Ti6MnP2 (P-62m) was studied in r2SCAN, where its volume magnetization μ_0M equals 0.28 T and its spin polarization P at the Fermi energy equals 11 %.